formula	space group	method	result	experiment
intermetallic LaAl4	Imma, no. 74	DFT (r2SCAN)	energy above hull 43 meV/atom; cohesive energy 4.00 eV/atom; states at Fermi level 0.30 per eV per atom; unenhanced Sommerfeld coefficient 3.55 mJ/(mol K²); density 3.93 g/cm³	LaAl4 (rhombic): density 4.167 g/cm³ (X-ray density)
Ga2Pt2NiMnTi2	P-4m2, no. 115	DFT (r2SCAN)	energy above hull 84 meV/atom; cohesive energy 4.96 eV/atom; states at Fermi level 0.61 per eV per atom; unenhanced Sommerfeld coefficient 11.52 mJ/(mol K²); density 10.76 g/cm³; formation energy with spin-orbit coupling -0.668 eV/atom	-
copper selenide Cu5Se3	P42/mnm, no. 136	PET-MAD, harmonic, on a structure that the potential relaxed and DFT didn't	ratio of the lowest phonon gap's upper edge to its lower (1 if there is no gap) by a learned potential 1; zero-point energy by a learned potential 24.4 meV per atom; vibrational entropy at 298 K by a learned potential 313.6 J/(mol K)	-
intermetallic Hf2CrMn3	R-3m, no. 166	DFT (r2SCAN)	energy above hull 0.0 meV/atom; cohesive energy 4.46 eV/atom; states at Fermi level 0.58 per eV per atom; unenhanced Sommerfeld coefficient 8.22 mJ/(mol K²); density 10.23 g/cm³; formation energy with spin-orbit coupling -0.149 eV/atom	-
MgCo4Al8	I4/mmm	DFT (r2SCAN)	energy above hull 92 meV/atom; cohesive energy 4.11 eV/atom; states at Fermi level 0.43 per eV per atom; unenhanced Sommerfeld coefficient 13.3 mJ/(mol K²); density 4.44 g/cm³	-
A15 AlNb3	Pm-3n, no. 223	PBEsol+DMFT	electronic heat capacity coefficient γ 20.936 mJ/(mol K²)	Sommerfeld coefficient 30.128 mJ/(mol K²) (solid-state reacted high-purity powder, annealed at 700 C)
ZrVO4F	C2/m	DFT (r2SCAN)	isochoric heat capacity (50 K) 19.6 J/(mol K); isochoric heat capacity (100 K) 56.7 J/(mol K); isochoric heat capacity (200 K) 105.7 J/(mol K); isochoric heat capacity (298 K) 130.2 J/(mol K); isochoric heat capacity (600 K) 158.9 J/(mol K); isochoric heat capacity (1000 K) 168.7 J/(mol K)	-
CuNaAs2Se4	Fmm2, no. 42	DFT (r2SCAN)	energy above hull 123 meV/atom; cohesive energy 2.89 eV/atom; states at Fermi level 0.13 per eV per atom; unenhanced Sommerfeld coefficient 2.48 mJ/(mol K²); density 5.08 g/cm³	-
barium calcium manganese selenide Ba2CaMnSe4	P21/m, no. 11	PET-OMat, harmonic, on a structure that the potential relaxed and DFT didn't	ratio of the lowest phonon gap's upper edge to its lower (1 if there is no gap) by a learned potential 1; zero-point energy by a learned potential 21.9 meV per atom; vibrational entropy at 298 K by a learned potential 333.6 J/(mol K)	-
intermetallic VCuZn6	P4/mmm, no. 123	DFT (r2SCAN)	energy above hull 59 meV/atom; cohesive energy 2.21 eV/atom; states at Fermi level 0.41 per eV per atom; unenhanced Sommerfeld coefficient 7.68 mJ/(mol K²); density 7.68 g/cm³	-
intermetallic PrNiGa2	Cmmm, no. 65	DFT (r2SCAN)	energy above hull 0.0 meV/atom; states at Fermi level 0.59 per eV per atom; unenhanced Sommerfeld coefficient 5.52 mJ/(mol K²); density 7.34 g/cm³	-
intermetallic La3MgAl	Cmcm, no. 63	DFT (r2SCAN)	energy above hull 36 meV/atom; cohesive energy 3.63 eV/atom; states at Fermi level 0.68 per eV per atom; unenhanced Sommerfeld coefficient 8.05 mJ/(mol K²); density 4.98 g/cm³	-